When ZnO in I4/m is calculated with mBEEF, the unit cell volume is 229.3 Å³, the number of atoms in the cell is 16 and the volume per atom is 14.33 Å³.
When ZnInTe in Cm is calculated with r2SCAN+rVV10, the volume of the unit cell is 682.6 Å³, the number of formula units Z is 8 and the volume per atom is 28.44 Å³.
When Sn<sub>9</sub>C<sub>7</sub> in P3m1 is calculated with rev-vdW-DF2, the volume of the unit cell (Z = 1) is 290.2 Å³.
When GaHf6N3 in P21/m is calculated with DFT-r2SCAN, the unit cell volume is 305.8 Å³, the number of formula units Z is 2 and the volume per atom is 15.29 Å³.
We ran DFT-r2SCAN on PdRu<sub>3</sub> in Pm-3m and found that its unit-cell volume is 55.21 Å³ and its number of formula units Z is 1.
When sodium chloride (NaCl) is calculated with DFT-PBEsol, the cell volume V is 175.4 Å³ and the number of atoms in the cell is 8.
We ran DFT-r2SCAN on calcium zirconate (CaZrO<sub>3</sub>) in Cmcm and found that its conventional cell volume (Z = 4) is 252.6 Å³.
When Bi3SbSe2STe3 in Cm is calculated with PBE+D3(BJ), the unit cell volume is 601.5 Å³ and the number of atoms in the cell is 20.
When LiInGeTe4 in I-4 is calculated with r2SCAN+rVV10, the unit cell volume is 471.4 Å³ and the number of formula units Z is 2.
We ran DFT-PBE on NaAlTe<sub>2</sub> in I4/mcm and found that its conventional cell volume (16 atoms) is 474.5 Å³.
We ran r2SCAN+rVV10 on HgGa<sub>2</sub>Si<sub>6</sub>Se<sub>2</sub> in P-3m1 and found that its cell volume V is 504.2 Å³, its number of atoms in the cell is 22 and its volume per atom is 22.92 Å³.
When Zn<sub>2</sub>Cl<sub>3</sub>Br in P3m1 is calculated with r2SCAN+D3(BJ), the unit cell volume is 131.2 Å³ and the number of formula units Z is 1.